First-principles data

Task: estimate the r²SCAN result for monoclinic Mg$_{16}$Al$_{12}$Sn (space group Cm, #8).
Answer: N(E$_F$) with SOC 0.36 per eV per atom

Q: What does r²SCAN give for hexagonal MnPd$_5$Sn$_3$ (space group P6$_3$/mcm, #193)?
A: The theoretical bandgap is 0.00 eV.

Q: What does PBE0 give for the complex formed by a substitutional C impurity at the O site and a substitutional Al impurity at the Ga site in β-gallium oxide (remark: Al_Ga–C_O(+4) has rearranged away from the named sites)?
A: The metastable transition level ε(+4/+3) measured from the VBM is 2.70 eV.

Q: What does r²SCAN+rVV10 give for the CrB-structured NbB(010)/Al$_3$Sc(111) interface?
A: The ideal work of separation is 3.65 J m⁻², the work of adhesion (limited to the metal's work of cohesion) is 3.00 J m⁻², the wetting angle is 0 degrees and the vertical distance across the interface is 2.03 Å.

Q: What does r²SCAN+rVV10 give for RbKNpBr6 (space group P-31c)?
A: The minimum neptunium–bromine bond distance d$_{min}$ is 2.77 Å, the minimum potassium–bromine bond distance d$_{min}$ is 3.26 Å and the minimum rubidium–bromine bond distance d$_{min}$ is 3.38 Å.

Q: What does r²SCAN give for orthorhombic LaMg$_3$Pt$_2$ (space group Immm, #71)?
A: The ε$_2$ at 0.5 eV excluding the intraband (Drude) term is 94, the ε$_2$ at 0.75 eV excluding the intraband (Drude) term is 71, the ε$_2$ at 1 eV excluding the intraband (Drude) term is 45, the ε$_2$ at 1.25 eV excluding the intraband (Drude) term is 30, the ε$_2$ at 1.5 eV excluding the intraband (Drude) term is 20 and the ε$_2$ at 2 eV excluding the intraband (Drude) term is 12.

Task: estimate the r²SCAN+rVV10 result for orthorhombic TlScP$_2$S$_6$ (space group Fdd2, #43).
Answer: distance to the convex hull 2 meV atom⁻¹, atomization energy per atom 4.05 eV/atom, density 3.05 g/cc and SOC-corrected formation energy -0.817 eV/atom

Q: What does r²SCAN give for monoclinic In$_3$AlSb$_2$Te$_6$ (space group C2/m, #12)?
A: The polycrystalline shear wave velocity is 1.778 km s⁻¹ and the Debye temperature derived from elastic moduli is 187.0 K.

Task: estimate the r²SCAN with HSE06 band edges result for interstitial Zr in monoclinic zirconium tetrafluoride (ZrF$_4$) (space group P2$_1$/c, #14) (remark: further charges may be stable).
Answer: 0–0 transition energy for hole capture starting from charge state +2 5.58 eV, reorganization energy for hole capture by the q = +2 defect 1.41 eV, luminescence peak if a centre of charge +2 captures a hole radiatively 4.17 eV and PL FWHM (300 K, hole capture, initial charge +2) 0.73 eV

Task: estimate the RPBE against the same mixture relaxed again result for LiMg3Ti2B12 (space group P6mm) (compare: mixture).
Answer: energy above the competing-phase mixture (RPBE) 51 meV atom⁻¹

Q: What does r²SCAN+rVV10 with HSE06 band edges give for Cmc2$_1$ Sr$_2$Nb$_2$O$_7$(010) deposited on F$\bar{4}$3m InP(100)?
A: The valence band offset of Sr$_2$Nb$_2$O$_7$ with respect to InP is -3.18 eV and the conduction band offset of Sr$_2$Nb$_2$O$_7$ with respect to InP is -0.509 eV.

Task: estimate the HSE result for Ag2AuSb4 (space group C2/m).
Answer: DOS within ~0.2 eV of E$_F$ 0.394 states/eV per atom

Q: What does DD-RSH-CAM give for a Ga-on-S antisite in monoclinic AuGaS$_2$ (space group Cc, #9) (Wyckoff position 4a (0.17, 0.38, 0.18)) (remark: further charges may be stable)?
A: The transition level ε(+2/+1) measured from the VBM is 0.21 eV, the transition level ε(+2/+1) measured down from the CBM is 2.39 eV, the transition level ε(+1/0) measured from the VBM is 1.07 eV, the transition level ε(+1/0) measured down from the CBM is 1.54 eV, the transition level ε(0/−1) measured from the VBM is 1.22 eV and the transition level ε(0/−1) measured down from the CBM is 1.38 eV.

Q: What does HSE give for a substitutional N impurity at the O site in trigonal BaSr$_2$O$_3$ (space group P$\bar{3}$m1, #164) (Wyckoff 2d, x = 1/3, y = 2/3, z = 0.82) (remark: further charges may be stable)?
A: The transition level ε(+2/+1) measured from the VBM is 1.14 eV, the transition level ε(+2/+1) measured down from the CBM is 3.02 eV, the transition level ε(+1/0) measured from the VBM is 1.24 eV and the transition level ε(+1/0) measured down from the CBM is 2.92 eV.

Q: What does r²SCAN give for Föppl-structure lithium peroxide (under uniaxial strain of -1% in the [11$\bar{2}$0] direction)?
A: The lattice thermal conductivity at 300 K, averaged over x, y and z is 7.529 W/m-K, the lattice thermal conductivity κ$_⊥$ (normal to c) at 300 K is 8.176 W/m-K and the κ$_l$,avg (300 K, no isotope scattering) is 7.613 W/m-K.

Q: What does r²SCAN give for tetragonal Ca$_8$P$_5$Se (space group I$\bar{4}$, #82)?
A: The elastic stiffness constant C$_{16}$ is -1.1 GPa.